Calculations on hole-type charge carriers in beta-zinc oxalate with HSE06 with spin–orbit coupling yield a S at carrier concentration 1e+18 cm⁻³ and T = 300 K of 694 μV/K, a S at carrier concentration 1e+19 cm⁻³ and T = 300 K of 495 μV/K, a S at carrier concentration 1e+20 cm⁻³ and T = 300 K of 299 μV/K and a S at carrier concentration 1e+21 cm⁻³ and T = 300 K of 115 μV/K.
With HSE06 with spin–orbit coupling, we obtain for holes in CaBiO3 in R3 a S at carrier concentration 1e+18 cm⁻³ and T = 300 K of 678 μV/K, a S at carrier concentration 1e+19 cm⁻³ and T = 300 K of 479 μV/K, a S at carrier concentration 1e+20 cm⁻³ and T = 300 K of 283 μV/K and a S at carrier concentration 1e+21 cm⁻³ and T = 300 K of 103 μV/K.
Calculations on hole-type charge carriers in BGeLiO4 in I-4 with r²SCAN with spin–orbit coupling yield a S at carrier concentration 1e+18 cm⁻³ and T = 300 K of 829 μV/K, a S at carrier concentration 1e+19 cm⁻³ and T = 300 K of 631 μV/K, a S at carrier concentration 1e+20 cm⁻³ and T = 300 K of 432 μV/K and a S at carrier concentration 1e+21 cm⁻³ and T = 300 K of 236 μV/K.
With r²SCAN with spin–orbit coupling, we obtain for electrons in CaAl2Se4 in Cccm a S at carrier concentration 1e+18 cm⁻³ and T = 300 K of -512 μV/K, a S at carrier concentration 1e+19 cm⁻³ and T = 300 K of -319 μV/K, a S at carrier concentration 1e+20 cm⁻³ and T = 300 K of -165 μV/K and a S at carrier concentration 1e+21 cm⁻³ and T = 300 K of -70 μV/K.
With HSE06 with spin–orbit coupling, we obtain for hole-type charge carriers in Bi4O11V2 in P-1 a S at carrier concentration 1e+18 cm⁻³ and T = 300 K of 646 μV/K, a S at carrier concentration 1e+19 cm⁻³ and T = 300 K of 448 μV/K, a S at carrier concentration 1e+20 cm⁻³ and T = 300 K of 255 μV/K and a S at carrier concentration 1e+21 cm⁻³ and T = 300 K of 97 μV/K.
With HSE06 with spin–orbit coupling, we obtain for electrons in Sr3TeSe2 in Immm a S at carrier concentration 1e+18 cm⁻³ and T = 300 K of -481 μV/K, a S at carrier concentration 1e+19 cm⁻³ and T = 300 K of -287 μV/K, a S at carrier concentration 1e+20 cm⁻³ and T = 300 K of -117 μV/K and a S at carrier concentration 1e+21 cm⁻³ and T = 300 K of -28 μV/K.
With HSE06 with spin–orbit coupling, we obtain for holes in Zn2SnGeP4 in I-4 a S at carrier concentration 1e+18 cm⁻³ and T = 300 K of 510 μV/K, a S at carrier concentration 1e+19 cm⁻³ and T = 300 K of 315 μV/K, a S at carrier concentration 1e+20 cm⁻³ and T = 300 K of 146 μV/K and a S at carrier concentration 1e+21 cm⁻³ and T = 300 K of 42 μV/K.
Calculations on holes in Zn3GaB6PO12 in R3m with HSE06 with spin–orbit coupling yield a S at carrier concentration 1e+18 cm⁻³ and T = 300 K of 785 μV/K, a S at carrier concentration 1e+19 cm⁻³ and T = 300 K of 587 μV/K, a S at carrier concentration 1e+20 cm⁻³ and T = 300 K of 388 μV/K and a S at carrier concentration 1e+21 cm⁻³ and T = 300 K of 187 μV/K.